Calculated properties

| crystal | space group | system | theory | remark | result | lab value |
|---|---|---|---|---|---|---|
| phenakite-type Li2MoO4 | - | - | r2SCAN | - | theoretical energy gap 4.8 eV | - |
| CrPd2O6 | C2/m | sheet, 3 layers | r2SCAN+rVV10 | - | cleavage energy Ecl 0.4 J m⁻² | - |
| KMnCrCl5 | C2/c, No. 15 | - | HSE06 | - | largest magnitude of the magnetisation integrated over one Mn-centred atomic sphere 4.33 Bohr magnetons; largest magnitude of the magnetisation integrated over one Cr-centred atomic sphere 3.44 Bohr magnetons | - |
| Rb3Nb3O6(BO3)2 | P31m, No. 157 | - | r2SCAN shifted to the HSE06 gap | - | direct-transition absorption onset at α = 1 × 10⁴ cm⁻¹ 4.60 eV; theoretical energy difference ΔE (absorption onset minus band gap) 0.54 eV; direct-transition absorption onset at α = 10 × 10⁴ cm⁻¹ 4.88 eV; direct-transition absorption coefficient α(589 nm) 0.00 per μm; limiting efficiency of a 0.5-micrometre-thick solar cell based on the direct absorption spectrum 0.0 % | - |
| V3MoRu2 | P4/mmm, No. 123 | - | r2SCAN | - | V/N 14 Å³/atom | - |
| Cs2RbH3 | I4/mmm, No. 139 | - | r2SCAN+rVV10 | - | V/N 30 Å³/atom | - |
| Cs2Cu2TiSe4 | P42/mcm, No. 132 | at T = 300 K | r2SCAN+rVV10 | - | median free path of the heat carriers 22 nm; median speed of heat-carrying phonons 1.6 km/s; median relaxation time of heat-carrying phonons 13 ps | - |
| LaPdAgAu | R3m, No. 160 | - | r2SCAN | - | abs. cross section per particle volume (small sphere in water, 400–700 nm) 21 μm²/μm³; abs. cross section per particle volume (small sphere in water, 700–1350 nm) 5.6 μm²/μm³ | - |
| MgPd2In3 | Cmcm, No. 63 | - | r2SCAN | - | theoretical energy gap 0.0 eV | - |
| Sr3CoSb2O9 | C2/m, No. 12 | - | r2SCAN+U | - | net magnetization 0.0 Bohr magnetons per atom | - |
| Ta2Nb3VC3 | P3m1, No. 156 | - | HSE06 | - | formation enthalpy -0.7 eV per atom | - |
| YPdAs | P-62m, No. 189 | - | r2SCAN | - | occupation n_4d per Y atom 2.1; occupation n_4d per Pd atom 9.3; centre of gravity of the occupied Pd 4d states with respect to the Fermi energy -3.23 eV; occupation n_4s per As atom 1.5; centre of gravity of the occupied As 4s states with respect to the Fermi energy -11.75 eV; occupation n_4p per As atom 3.8 | - |
| Nb3Ru4Cu | I4/mmm | - | HSE06 | - | V/N 15 Å³/atom | - |
| AgAu5Bi | P4/mmm, No. 123 | - | r2SCAN | - | unscreened free-carrier plasma energy ħω_p 6.60 eV; lowest bare plasma energy over all polarisations 6.19 eV; plasmonic FOM (−Re ε/Im ε) at 633 nm 1.2; solar absorptivity of the opaque material 24 %; light transmittance τv of a 10 nm layer 29 %; bandwidth of hyperbolic dispersion 0.00 eV | - |
| ZrSiO4 | I41/amd, No. 141 | substitutional W impurity at the Zr site, substitution level 1/8 | r2SCAN+rVV10 | - | total spin magnetic moment of the cell 2 Bohr magnetons; maximum site-projected spin moment 1.191 Bohr magnetons | - |
| Co2Ag2Cu | - | thin film exposing the (001) face, ≈11-Å-thick layer with the outermost Ag substituted by Ru, indices in the ordered crystal's lattice basis | r2SCAN | - | net magnetization 1.1 Bohr magnetons per atom | - |
| Ba2AuGeSi2 | Fmmm, No. 69 | - | r2SCAN | - | mean Bader basin volume V_Bader of Ba 27.6 Å3; mean Bader basin volume V_Bader of Au 30.1 Å3; mean Bader basin volume V_Bader of Ge 27.1 Å3; mean Bader basin volume V_Bader of Si 24.1 Å3 | - |
| MgSiAsP | I212121, No. 24 | As vacancy, defect formation energy minimized over growth conditions | r2SCAN with HSE06 band edges | - | formation energy at the VBM for charge state +3 1.64 eV; formation energy at the VBM for charge state +2 1.76 eV; formation energy at the VBM for charge state +1 1.91 eV; formation energy at the VBM for charge state 0 2.79 eV; formation energy at the VBM for charge state -1 4.03 eV | - |
| CoO | F-43m | spins parallel | WC | - | net magnetization 0.9 Bohr magnetons per atom | - |
| LaIn0.25Lu0.75O3/LaScO3 interface, (001) orientation, at the in-plane lattice constant of LaScO3 | - | - | a dielectric-dependent hybrid+SOC | this method failed a lab check: barrier for electrons | ΔEc (second layer relative to the first layer) -0.284 eV | - |
| R-3m Ti5Al2C3(0001) on P6/mmm TiB2(0001) | - | - | r2SCAN+rVV10 | - | work of separation per unit area 8.62 J m⁻²; d_min (film–substrate) 2.41 Å; contact potential difference -1.39 eV | - |
| Ga2Sn2S5 | Pna21, No. 33 | using the r²SCAN-relaxed structure | G0W0 and the Wannier-Mott model, for the lowest exciton, which may be dark or indirect | with the binding by the Wannier–Mott model | theoretical optical gap 2.58 eV | Ga2Sn2S5 (orthorhombic): band gap = 2.14 eV |
| MoSTe | Cm, No. 8 | -3% uniaxial deformation along [010] | r2SCAN+D3(BJ) | - | lowest ω_opt(Γ) (< 0 if imaginary) 81.40 cm-1 | - |
| ZrAuGe | P-6m2, No. 187 | - | HSE06 | - | formation enthalpy -0.6 eV per atom | - |